SevenNet-0 (machine-learned potential) gives Al2In3P2Sb3 (R3m, No. 160) a bulk modulus of 46 GPa.